DFT results

1. Sr2ZnAsP [P21/m, monoclinic]: r2SCAN+rVV10 closest Zn–P contact distance 2.25 Å, closest Zn–As contact distance 2.52 Å, closest Sr–P contact distance 2.92 Å
2. MnIr4Al5 [P4/mmm, tetragonal]: DFT-r2SCAN (remark: metallic, and in good metals electrons carry most of the heat) bulk/shear modulus ratio 1.66, vl 5.49 km s⁻¹, vt 3.17 km s⁻¹, average elastic wave velocity vm 3.52 km s⁻¹, θ_Debye 440 K, κph,min 1.2 W/(m K)